Formula & Space group & Method & Result \\
\hline
CdIn2GeAs4 & I-42m & DFT (r2SCAN) & cell volume 429.8 Å³; number of atoms in the cell 16 \\
SrEu$_2$I$_6$ & No. 162 & r2SCAN+rVV10 & unit cell volume (9 atoms) 404.6 Å³ \\